r²SCAN predicts that Sc4Hf3NbN8 (space group R-3m) has a shear modulus of 184 GPa, a tensile modulus of 442 GPa, a transverse contraction ratio of 0.20, a calculated density of 8.43 g cm⁻³, an inverse volume compressibility of 249 GPa and a universal anisotropy of 0.04.
rev-vdW-DF2 gives GaSi2HS (space group P3m1) a lowest optical phonon frequency at Γ (imaginary shown as negative) of 83.32 1/cm.
r²SCAN predicts that La3Rh2Au4 (space group C2/m) has an absorption cross section per particle volume (C_abs/V) for a small sphere immersed in water, 400 to 700 nm of 19 μm²/μm³ and an absorption cross section per particle volume (C_abs/V) for a small sphere immersed in water, 700 to 1350 nm of 5.7 μm²/μm³.
r²SCAN predicts that La6Au2Zn (space group Immm) has a first-neighbor distance r(Au–Au) of 2.90 Å, a shortest La–Au bond length of 3.00 Å and a shortest La–Zn bond length of 3.26 Å.
HSE predicts that Pr on Mg's site in Mg3WN4 (space group Pmn21) (site 2a at 0 0.16 0) (remark: 4f levels left out) has a donor level (+1/0) above E_v of 3.74 eV, a donor level (+1/0) below E_c of 1.08 eV, an acceptor level (0/-1) above E_v of 4.27 eV and an acceptor level (0/-1) below E_c of 0.56 eV.
r²SCAN predicts that Ca2CuF8 (space group C2/m) has a conduction-band effective mass of 16.00 m₀.
r2SCAN+D3(BJ) gives TiMoS3Se (space group R3m) an average volume per atom of 19.0 Å^3/atom.
r2SCAN + spin-orbit coupling predicts that hole carriers in Ba3HfSn2O9 (space group P-3m1) has a peak relaxation-time-normalized power factor at 300 K of 33 ×10¹⁰ W/(m K² s), a peak relaxation-time-normalized power factor at 600 K of 52 ×10¹⁰ W/(m K² s) and a peak relaxation-time-normalized power factor at 900 K of 60 ×10¹⁰ W/(m K² s).
r2SCAN+rVV10 gives C13H13N3O3 (space group P-1) an average volume per atom of 9.0 Å^3/atom.
r²SCAN predicts that RbCa2ReN4 (space group Pmn2_1) has an energy above the hull (EAH) of 0.0 meV atom⁻¹, an energy of cohesion of 4.84 eV/atom, a calculated density of 4.69 g cm⁻³ and a formation energy with SOC of -0.884 eV/atom.
a dielectric-dependent hybrid + spin-orbit coupling gives a β-(Al0.375Ga0.625)2O3/β-Ga2O3 heterostructure on β-Al1.25In0.5Ga0.25O3(010) (remark: this method failed a lab check: barrier for holes) a valence band step from β-Ga2O3 to β-(Al0.375Ga0.625)2O3 of 0.0218 eV.
r²SCAN gives TiTaCrRu (space group P4mm) a Ti-projected spin moment magnitude from a calculation with spin-orbit coupling of 0.28 μ_B, a Ta-projected spin moment magnitude from a calculation with spin-orbit coupling of 0.18 μ_B, a Cr-projected spin moment magnitude from a calculation with spin-orbit coupling of 1.28 μ_B and a net spin moment with SOC of 0.78 μB per formula unit.
r2SCAN with HSE06 band edges predicts that a substitutional Cl impurity at the O site in Pb5Ti5O14 (space group P1) (site 1a at 0.42 0.78 0.89, in the growth that favours it most) (remark: further charges may be stable) has a midgap formation energy of 2.23 eV.
r2SCAN+rVV10 gives Tl5AcSe4 (space group C2/m) a principal EFG component V_zz at the Ac site of 6.81 ×10²¹ V/m² and an asymmetry parameter η of the Ac EFG tensor of 0.40.
r2SCAN+rVV10 gives BCl3 (boron trichloride) (space group P6_3/m) a shear modulus of 5.1 GPa, a tensile modulus of 12.7 GPa, a transverse contraction ratio of 0.24, a calculated density of 1.96 g cm⁻³, an inverse volume compressibility of 8.1 GPa and a universal anisotropy of 0.78. Measurements on BCl3 (hexagonal, P63) find a density of 1.8 g/cm³ (calculated from unit cell).
r²SCAN predicts that the (100) face of YSc4N5 (space group C2/m) (18.6 Å film) has a surface ionization potential (IP) of 3.88 eV.
HSE predicts that ZnInBi (space group F-43m) has a calculated SOC-corrected band gap of 0.00 eV.
r²SCAN gives Ti2Pt (space group I4/mmm) a bulk elastic modulus of 174 GPa.
r²SCAN predicts that Sc6MgPd5 (space group Immm) has a reflectivity at 450 nm of 30 %, a reflectivity at 550 nm of 40 %, a reflectivity at 633 nm of 52 % and a reflectivity at 650 nm of 54 %.
optB88-vdW predicts that PdSe2Br6 (space group P-1) (at 1 GPa) has a calculated direct band gap of 1.148 eV.
r²SCAN gives BaZnP2O7 (space group P-1) a ν of the strongest IR band of 1057 1/cm, an IR intensity of the most intense mode of 1262 km/mol, an infrared intensity sum of 6834 km/mol and a maximum polar-mode LO frequency ω_LO of 1260 1/cm.
HSE06 with r2SCAN's spin-orbit shift predicts that the 2D heterostructure Ca(OH)2/PtSe2 has a calculated energy gap of PtSe2 of 1.74 eV and a calculated energy gap of Ca(OH)2 of 5.13 eV.
r2SCAN+rVV10 gives AsTeS3 (space group P21/c) a principal EFG component V_zz at the As site of -15.5 ×10²¹ V/m², an asymmetry parameter η of the As EFG tensor of 0.04, a modulus of the arsenic nuclear quadrupole coupling e²Qq/h of 116 MHz, a highest nuclear quadrupole resonance frequency of arsenic of 58.2 MHz, a principal EFG component V_zz at the Te site of -62.9 ×10²¹ V/m² and an asymmetry parameter η of the Te EFG tensor of 0.30.
r²SCAN gives Nb10O23 (space group C2/m) a shear modulus of 58 GPa and a tensile modulus of 156 GPa.
r²SCAN predicts that PaGe2 (space group Cmmm) has a magnetization M of 0.00 μ_B/atom.
HSE06 + spin-orbit coupling predicts that a GaAs/In0.3125Al0.6875As0.3125P0.6875 heterostructure on GaAs(001) has a valence band step from In0.3125Al0.6875As0.3125P0.6875 to GaAs of 0.682 eV, a calculated energy gap of GaAs of 1.304 eV and a calculated energy gap of In0.3125Al0.6875As0.3125P0.6875 of 2.042 eV.
r2SCAN+U gives Sr2FeSnO6 (space group Fm-3m) an interband imaginary permittivity ε″ at 3 eV of 2.2 and an interband imaginary permittivity ε″ at 5 eV of 0.91.
r²SCAN gives Sr2Pd4ZnGa3 (space group P-4m2) a reflectivity at 450 nm of 53 %, a reflectivity at 550 nm of 69 %, a reflectivity at 633 nm of 71 % and a reflectivity at 650 nm of 71 %.
r2SCAN+U predicts that Cu2CoF6 (space group C2/m) has a density of states effective mass for electrons of 15 m₀, a CB effective density of states at 300 K of 1.5e+21 per cm³, an energy separation to the next conduction band of the same spin of 0.00 eV, an effective mass (holes) of 18 m₀, a density of states effective mass of holes of 21 m₀ and a valence-band effective DOS at 300 K of 2.4e+21 per cm³.
r2SCAN+rVV10 gives BaO(100) covered by CaF2(111) a W_sep of 0.302 J/m2, a minimum distance across the interface d_min of 2.89 Å and an interface dipole potential of 0.115 eV.
AM05 gives Pb3O4 (red lead) (space group P4_2/mbc) a calculated maximum gap around the Fermi energy of 1.208 eV and a calculated E_gap (HOMO-LUMO) of 1.208 eV. Measurements on it find a band gap of 2.14 eV (red lead).
HSE predicts that a Mg–Mg defect pair (Mg_{C}–Mg_{C}) in C (carbon) (space group Fd-3m) has a pair binding energy for Mg_{C}⁻¹ + Mg_{C}⁻¹ ⇌ (Mg_{C}–Mg_{C})⁻² (energy released on pairing) of 4.40 eV.